{"compound": "Sc2Ti5B8C3", "space_group": "P-3m1", "method": "r2SCAN+rVV10", "unit cell volume (18 atoms) [Å³]": 171.2}
{"compound": "FeCo3Ga4", "space_group": "P4/mmm", "method": "HISS", "remark": "doubtful", "volume of the unit cell (Z = 1) [Å³]": 106.7, "volume per atom [Å³]": 13.34}
{"compound": "IrBe2", "space_group": "P4/nmm, tetragonal", "method": "PBEsol", "unit cell volume (Z = 2) [Å³]": 59.28}
{"compound": "galenobismutite (PbBi2S4)", "method": "vdW-DF-cx", "cell volume (Z = 4) [Å³]": 685.7}